Computed values

With r2SCAN meta-GGA, we obtain for K5InMo4O16 (C2/c) a density of states effective mass for electrons of 5.3 mₑ, an effective density of states at the conduction band edge at 300 K of 3.1e+20 per cm³, an energy separation between the two lowest conduction bands of 0.14 eV, a mh of 48 mₑ, a hole density-of-states effective mass of 20 mₑ and a valence band effective density of states Nv at 300 K of 2.2e+21 per cm³. With r2SCAN meta-GGA, we obtain for TiCuAl2 (Imm2) (on the lattice of CoCuAl2) a lowest optical phonon frequency at Γ (imaginary shown as negative) of 204.4 1/cm.